Simulation summary

When amorphous Zr₀.₆₇Ni₀.₂₆Al₀.₀₇ is calculated with r²SCAN (remark: a learned potential made the glass), the phonon entropy at room temperature is 4.47 k_B per atom and the zero-point energy is 27.3 meV atom⁻¹. When Sn27.3In7.3O65.5 glass is calculated with r2SCAN+rVV10 (remark: a learned potential made the glass), the phonon entropy at room temperature is 2.42 k_B per atom and the zero-point energy is 67.3 meV atom⁻¹. We ran r2SCAN+rVV10 on amorphous Hf48Si25Zr17Al10 oxide (remark: a learned potential made the glass) and found that its phonon entropy at room temperature is 2.18 k_B per atom and its zero-point energy is 78.9 meV atom⁻¹. When amorphous S₀.₄₁Ge₀.₃₁In₀.₁₈Te₀.₁ is calculated with r2SCAN+rVV10 (remark: a learned potential made the glass), the phonon entropy at room temperature is 4.47 k_B per atom and the zero-point energy is 30.8 meV atom⁻¹. When amorphous Se₀.₅₈Sb₀.₂₄As₀.₁₈ is calculated with r2SCAN+rVV10 (remark: a learned potential made the glass), the phonon entropy at room temperature is 5.28 k_B per atom and the zero-point energy is 23.5 meV atom⁻¹. We ran r²SCAN on amorphous Co₀.₈₇B₀.₁₃ (remark: a learned potential made the glass) and found that its phonon entropy at room temperature is 3.26 k_B per atom and its zero-point energy is 44.4 meV atom⁻¹. We ran r2SCAN+rVV10 on amorphous Te₀.₃₅Sb₀.₂₈Ge₀.₂₃P₀.₁₄ (remark: a learned potential made the glass) and found that its phonon entropy at room temperature is 5.26 k_B per atom and its zero-point energy is 24.1 meV atom⁻¹. When amorphous As₀.₃Ge₀.₃Te₀.₂₈Se₀.₁₂ is calculated with r2SCAN+rVV10 (remark: a learned potential made the glass), the phonon entropy at room temperature is 4.99 k_B per atom and the zero-point energy is 25.4 meV atom⁻¹. When amorphous La53Al29Sr18 oxynitride with 16% N is calculated with r2SCAN+rVV10 (remark: a learned potential made the glass), the phonon entropy at room temperature is 2.85 k_B per atom and the zero-point energy is 59.5 meV atom⁻¹. We ran r2SCAN+rVV10 on amorphous Zn₀.₇₉Si₀.₂₁Ox (remark: a learned potential made the glass) and found that its phonon entropy at room temperature is 2.55 k_B per atom and its zero-point energy is 70.4 meV atom⁻¹. When amorphous Ti₀.₅₁Pb₀.₄Nb₀.₀₉Ox is calculated with r2SCAN+rVV10 (remark: a learned potential made the glass), the phonon entropy at room temperature is 2.86 k_B per atom and the zero-point energy is 62.6 meV atom⁻¹. We ran r2SCAN+rVV10 on amorphous HfTiZrOx (Hf:Ti:Zr = 51:35:14) (remark: a learned potential made the glass) and found that its phonon entropy at room temperature is 2.29 k_B per atom and its zero-point energy is 70.5 meV atom⁻¹. We ran r2SCAN+rVV10 on amorphous Y66Zr18Si9Hf7 oxide (remark: a learned potential made the glass) and found that its phonon entropy at room temperature is 2.44 k_B per atom and its zero-point energy is 65.5 meV atom⁻¹. We ran r2SCAN+rVV10 on amorphous As₀.₄₃S₀.₄Se₀.₁₇ (remark: a learned potential made the glass) and found that its phonon entropy at room temperature is 4.41 k_B per atom and its zero-point energy is 33.5 meV atom⁻¹. When amorphous Hf82Zr10La8 oxynitride with 42% N is calculated with r2SCAN+rVV10 (remark: a learned potential made the glass), the phonon entropy at room temperature is 2.54 k_B per atom and the zero-point energy is 66.2 meV atom⁻¹. We ran r2SCAN+rVV10 on amorphous Ta80Bi20 oxide (remark: a learned potential made the glass) and found that its phonon entropy at room temperature is 2.63 k_B per atom and its zero-point energy is 68.1 meV atom⁻¹.